{"formula": "Co2RhPd", "sg": "P4/mmm", "xc": "r2SCAN + SOC", "orbital moments (spins along c, Co) [μB]": 0.084, "orbital moments (spins along a, Co) [μB]": 0.082}
{"formula": "PtSeS", "sg": "P3m1", "xc": "r2SCAN+rVV10", "vibrational free energy (50 K) [meV/atom]": 38, "vibrational free energy (100 K) [meV/atom]": 35, "vibrational free energy (200 K) [meV/atom]": 20, "vibrational free energy (298 K) [meV/atom]": -5, "vibrational free energy (600 K) [meV/atom]": -124, "vibrational free energy (1000 K) [meV/atom]": -341}